Zn4Be3Si3O13 (P-43n) was studied in r2SCAN, quasi-harmonic to first order, at constant pressure, with the electrons' part, if any, where its r2SCAN isobaric heat capacity at 300 K equals 368 J/(mol K).